compound & space group & system & functional & remark & result \\
\hline
SrMg2ZnIn & I4mm & - & r²SCAN & - & convex hull distance ΔE_hull 34 meV per atom; crystal binding energy relative to isolated atoms 2.09 eV per atom; density of states at the Fermi energy 0.62 per eV per atom; γ_bare 7.35 mJ/(mol K²); mass per unit volume 4.03 g/cc \\
Rh2NiAl4 & R-3m & (0001) surface, 13.3 Å film & PBEsol+DMFT & - & Sommerfeld coefficient γ 5.418 mJ/(mol K²) \\
LaMnGe2 & P2_1/m & - & r²SCAN & - & convex hull distance ΔE_hull 66 meV per atom; crystal binding energy relative to isolated atoms 4.36 eV per atom; density of states at the Fermi energy 0.53 per eV per atom; γ_bare 5.00 mJ/(mol K²); mass per unit volume 6.57 g/cc \\
amorphous AlO0.644N0.571 & - & - & r2SCAN+rVV10 & a learned potential made the glass & phonon entropy S_ph (T = 300 K) 1.48 k_B per atom; zero point energy E_ZP 93.1 meV per atom \\
BaMgIn6 & P4/mmm & - & r²SCAN & - & convex hull distance ΔE_hull 30 meV per atom; crystal binding energy relative to isolated atoms 2.60 eV per atom; density of states at the Fermi energy 0.30 per eV per atom; γ_bare 5.60 mJ/(mol K²); mass per unit volume 6.09 g/cc \\
Co7Sn8 & P2/m & - & r²SCAN & - & convex hull distance ΔE_hull 80 meV per atom; crystal binding energy relative to isolated atoms 3.86 eV per atom; density of states at the Fermi energy 0.37 per eV per atom; γ_bare 13.1 mJ/(mol K²); mass per unit volume 8.80 g/cc; formation energy with SOC 0.082 eV per atom \\
Ba3Ag2Ga4 & C2/m & - & r²SCAN & - & convex hull distance ΔE_hull 60 meV per atom; crystal binding energy relative to isolated atoms 3.00 eV per atom; density of states at the Fermi energy 0.55 per eV per atom; γ_bare 11.79 mJ/(mol K²); mass per unit volume 5.71 g/cc \\
KLa2TaO6 & C2/m & - & r²SCAN & - & vibrational entropy S_vib at T = 50 K 19 J/(mol K); vibrational entropy S_vib at T = 100 K 68 J/(mol K); vibrational entropy S_vib at T = 200 K 162 J/(mol K); vibrational entropy S_vib at T = 298 K 237 J/(mol K); vibrational entropy S_vib at T = 600 K 393 J/(mol K); vibrational entropy S_vib at T = 1000 K 515 J/(mol K) \\
Y2AgAl3 & Fmmm & - & r²SCAN & - & convex hull distance ΔE_hull 30 meV per atom; crystal binding energy relative to isolated atoms 4.14 eV per atom; density of states at the Fermi energy 0.57 per eV per atom; γ_bare 8.04 mJ/(mol K²); mass per unit volume 4.71 g/cc \\
ZnMnO2 & I-42d & - & r2SCAN+U & - & vibrational entropy S_vib at T = 50 K 7.6 J/(mol K); vibrational entropy S_vib at T = 100 K 26.0 J/(mol K); vibrational entropy S_vib at T = 200 K 61.6 J/(mol K); vibrational entropy S_vib at T = 298 K 91.2 J/(mol K); vibrational entropy S_vib at T = 600 K 153.2 J/(mol K); vibrational entropy S_vib at T = 1000 K 202.4 J/(mol K) \\
BaPdAuBi2 & P2_1/m & - & r2SCAN+rVV10 & - & convex hull distance ΔE_hull 39 meV per atom; crystal binding energy relative to isolated atoms 3.75 eV per atom; density of states at the Fermi energy 0.41 per eV per atom; γ_bare 4.90 mJ/(mol K²); mass per unit volume 10.44 g/cc; formation energy with SOC -0.603 eV per atom \\
Ag2Zn5Ga & I4mm & - & r²SCAN & - & convex hull distance ΔE_hull 86 meV per atom; crystal binding energy relative to isolated atoms 1.94 eV per atom; density of states at the Fermi energy 0.22 per eV per atom; γ_bare 4.08 mJ/(mol K²); mass per unit volume 8.31 g/cc \\
Mo4C3 & I4/mmm & - & PBEsol+DMFT & - & Sommerfeld coefficient γ 8.869 mJ/(mol K²) \\
Y8RuPd2 & C2/m & - & r²SCAN & - & convex hull distance ΔE_hull 51 meV per atom; crystal binding energy relative to isolated atoms 4.72 eV per atom; density of states at the Fermi energy 0.95 per eV per atom; γ_bare 24.5 mJ/(mol K²); mass per unit volume 5.93 g/cc \\
Tl3Mn2Br8 & C2/m & - & r2SCAN+U+rVV10 & - & convex hull distance ΔE_hull 128 meV per atom; density of states at the Fermi energy 0.35 per eV per atom; γ_bare 10.7 mJ/(mol K²); mass per unit volume 5.16 g/cc; formation energy with SOC -0.888 eV per atom \\
AgSnTeS4 & Imma & - & r²SCAN & - & convex hull distance ΔE_hull 122 meV per atom; crystal binding energy relative to isolated atoms 3.01 eV per atom; density of states at the Fermi energy 0.33 per eV per atom; γ_bare 5.46 mJ/(mol K²); mass per unit volume 4.76 g/cc; formation energy with SOC -0.119 eV per atom \\